DFT results

## intermetallic Li<sub>4</sub>TiAl<sub>2</sub> (I4/mmm)
DFT (r2SCAN) results
volume of the conventional unit cell: 242.9 Å³
number of atoms in the cell: 14

## Cs<sub>3</sub>Ni<sub>2</sub>As<sub>3</sub>O<sub>10</sub> (P1)
r2SCAN+U results
volume of the conventional unit cell (Z = 2): 666.7 Å³

## intermetallic Mn<sub>3</sub>Ga (Fm-3m)
DFT (r2SCAN) results
volume of the conventional unit cell: 233.4 Å³
number of atoms in the cell: 16

## Ga<sub>4</sub>N<sub>2</sub>AsSb (Pmm2)
DFT (r2SCAN) results
volume of the conventional unit cell (Z = 1): 146.9 Å³

## intermetallic CoNi (P2/m)
DFT-PBEsol results
volume of the conventional unit cell (8 atoms): 82.87 Å³

## lithium protactinium selenide (Li<sub>2</sub>PaSe<sub>3</sub>) (Immm)
DFT (r2SCAN) results
volume of the conventional unit cell: 280.0 Å³
number of atoms in the cell: 12

## rubidium thallium bromide (RbTl<sub>3</sub>Br<sub>4</sub>) (Cmmm)
r2SCAN+rVV10 results
volume of the conventional unit cell (Z = 2): 591.2 Å³
volume per atom: 36.95 Å³

## intermetallic Hf<sub>3</sub>RuPd<sub>2</sub> (P4/mmm)
PET-OMat-S (machine-learned potential) results
volume of the conventional unit cell (6 atoms): 107.6 Å³

## intermetallic AgPtAu<sub>2</sub> (P-6m2)
DFT (LDA) results
volume of the conventional unit cell: 63.92 Å³
number of atoms in the cell: 4
volume per atom: 15.98 Å³

## TaSbO5 (Cmmm)
PET-OMAD-S (machine-learned potential) results
volume of the conventional unit cell: 519.8 Å³
number of atoms in the cell: 28

## calcium zirconium sulfide (CaZr<sub>2</sub>S<sub>3</sub>) (P6<sub>3</sub>/mmc)
DFT (r2SCAN) results
volume of the conventional unit cell (Z = 2): 228.2 Å³

## ordered Zn<sub>0.5</sub>Cd<sub>0.5</sub>O<sub>2</sub> (P2<sub>1</sub>/c)
optPBE-vdW results
volume of the conventional unit cell (12 atoms): 139.1 Å³
volume per atom: 11.59 Å³

## gallium aluminum phosphide (Ga<sub>4</sub>AlP<sub>5</sub>) (I-4m2)
optB88-vdW results
volume of the conventional unit cell: 415.4 Å³
number of formula units Z: 2

## Mn<sub>2</sub>La<sub>2</sub>O<sub>3</sub>Se<sub>2</sub> (I4/mmm)
SevenNet-l3i5 (machine-learned potential) results
remark: not the ground state
volume of the conventional unit cell (Z = 2): 333.4 Å³

## platinum palladium silicide (PtPdSi<sub>2</sub>) (Pmc2<sub>1</sub>)
DFT-PBE results
volume of the conventional unit cell (Z = 2): 121.8 Å³

## BaWF6 (P312)
DFT (r2SCAN) results
volume of the conventional unit cell (8 atoms): 154.2 Å³

## Nb3Ru2Mo2 (R-3m)
DFT (r2SCAN) results
volume of the conventional unit cell (hexagonal axes, 21 atoms): 334.1 Å³

## CsK2Br3 (Immm)
mBEEF results
volume of the conventional unit cell (12 atoms): 496.2 Å³

## nickel aluminum phosphide (NiAlP) (F-43m)
DFT (r2SCAN) results
volume of the conventional unit cell (12 atoms): 159.6 Å³

## ThCoAl4 (Cmcm)
PET-OMat-S (machine-learned potential) results
volume of the conventional unit cell: 434.6 Å³
number of atoms in the cell: 24
volume per atom: 18.11 Å³

## thallium tin sulfide (TlSnS) (P-3m1)
r2SCAN+rVV10 results
volume of the conventional unit cell (Z = 2): 200.5 Å³
volume per atom: 33.41 Å³

## Al<sub>3</sub>BP<sub>4</sub> (Amm2)
MACE-MPA-0 (machine-learned potential) results
volume of the conventional unit cell (Z = 2): 297.9 Å³

## InBN<sub>2</sub> (P3m1)
rev-vdW-DF2 results
volume of the conventional unit cell: 126.6 Å³
number of atoms in the cell: 12
volume per atom: 10.55 Å³

## calcium copper oxide (Ca<sub>2</sub>Cu<sub>2</sub>O<sub>5</sub>) (Cmcm)
DFT (r2SCAN) results
volume of the conventional unit cell (36 atoms): 414.7 Å³

## titanium molybdenum ruthenium telluride (TiMoRuTe) (P4/nmm)
DFT (r2SCAN) results
volume of the conventional unit cell: 127.4 Å³
number of formula units Z: 2
volume per atom: 15.92 Å³

## ZnCoCa<sub>2</sub>O<sub>2</sub>Se<sub>2</sub> (P3m1)
hybrid DFT (HSE06) results
remark: not the ground state
volume of the conventional unit cell: 150.4 Å³
number of formula units Z: 1

## LaWN3 (R3c)
DFT-PBE results
volume of the conventional unit cell (hexagonal axes, 30 atoms): 393.0 Å³
volume per atom: 13.10 Å³

## Li2FCl (P4/mmm)
DFT (LDA) results
volume of the conventional unit cell (Z = 1): 48.50 Å³

## D022 MoNi3 (I4/mmm)
DFT-PBE results
volume of the conventional unit cell (8 atoms): 95.28 Å³

## HgBa<sub>2</sub>S<sub>2</sub>Br<sub>2</sub> (C2/m)
DFT (r2SCAN) results
volume of the conventional unit cell (Z = 2): 529.8 Å³
volume per atom: 37.84 Å³

## NaN3 (R-3m)
HSE06+D3 results
volume of the conventional unit cell (hexagonal axes): 169.3 Å³
number of formula units Z: 3
volume per atom: 14.11 Å³

## silver zinc gallium sulfide (AgZn<sub>2</sub>GaS<sub>4</sub>) (I-42m)
hybrid DFT (HSE06) results
volume of the conventional unit cell (Z = 2): 333.3 Å³